First-principles data

[r2SCAN+rVV10] LaK3Sb2Te6 (C2/m): closest Sb–Te contact distance = 3.09 Å, closest La–Te contact distance = 3.22 Å, closest K–Te contact distance = 3.44 Å
[GW (G₀W₀@HSE06)] ZrTi2Sr3O9 (P-3m1), +1.2% biaxial strain in the (0001) plane: calculated minimum vertical band gap = 4.354 eV
[r2SCAN+rVV10] PdHgCl6 (P-31c): electric field gradient V_zz at Cl = 24.3 ×10²¹ V/m², (V_xx − V_yy)/V_zz at the Cl site = 0.60, Cl NQCC (absolute value) = 48.1 MHz, position of the highest-frequency peak in the chlorine NQR spectrum = 25.4 MHz
[HSE06] Mg6SiO8 (Fm-3m): magnetic moment = 0.00 μ_B/atom
[r2SCAN] CaMg4Rh2 (P42/mnm): imaginary dielectric function ε_2 (interband only) at 3 eV = 10, imaginary dielectric function ε_2 (interband only) at 5 eV = 2.6
[r2SCAN] IrPdLi4O6 (C2): average electron effective mass = 6.70 mₑ
[MS1] GaTlK2Se6 (Cm): calculated minimum vertical band gap = 0.451 eV
[r2SCAN] NiRuIr6 (P4/mmm): nearest-neighbour spacing d(Ir–Ir) = 2.69 Å, closest Ni–Ir contact distance = 2.69 Å, closest Ru–Ir contact distance = 2.69 Å
[r2SCAN] Sc5Ni2Te (I4/mcm): (ρλ)_max (worst transport axis) = 50.2 ×10⁻¹⁶ Ω m²
[r2SCAN] TiZr2HfO8 (Pm), +2% biaxial strain in the (001) plane: minimum optical phonon frequency ω_min at the Γ point (imaginary modes negative) = -129.2 cm^-1, average ε_∞ = 3.185, mean long-wavelength refractive index = 1.785
[r2SCAN] PtPd2Ni2Fe2 (C2/m): closest Fe–Ni contact distance = 2.45 Å, closest Ni–Pd contact distance = 2.58 Å, closest Fe–Pt contact distance = 2.64 Å
[SevenNet-0 (machine-learned potential)] chalcopyrite silver indium sulfide (I-42d), +2% uniaxial strain along [100]: minimum optical phonon frequency ω_min at the Γ point (imaginary modes negative) = 33.61 cm^-1
[r2SCAN+rVV10 and r2SCAN] NH4In(C2O4)2·2H2O (P6222) (remark: signs depend on the cell's orientation): piezoelectric coefficient d14 = 4.2 pC/N
[r2SCAN with spin–orbit coupling] Ge4Te3Se (R3m) (remark: The undoped crystal's own electrons and holes change the coefficient by 10 μV/K or more up to 10¹⁹ per cm³ at 600 K and up to 10²⁰ at 900 K, and the second set's often at heavier doping and lower temperature too. Those values hang on the gap, and on giving electrons and holes the same relaxation time. r2SCAN usually makes a gap too narrow. HSE06 gives these bands a gap of 0.42 eV): intrinsic Seebeck coefficient at room temperature = 173 μV/K, intrinsic Seebeck coefficient at 600 K = 138 μV/K, intrinsic Seebeck coefficient at 900 K = 115 μV/K
[r2SCAN+rVV10, harmonic] Sc4SbTe3 (I4/mmm): ω_min at cell-doubling q-points (r2SCAN, negative if imaginary) = 37 cm^-1, highest zone-centre mode frequency from r²SCAN, neglecting LO–TO splitting = 221 cm^-1, softest optical mode frequency at the Γ point (r2SCAN, negative for an unstable mode) = 44 cm^-1, r²SCAN mean phonon frequency = 136 cm^-1, vibrational zero-point energy at the r²SCAN level = 25.2 meV/atom, r2SCAN ratio of the top to the bottom of the first phonon gap (1 if gapless) = 1
[r2SCAN with spin–orbit coupling] NbInCl6 (C2/m): r2SCAN band gap with spin-orbit coupling = 1.87 eV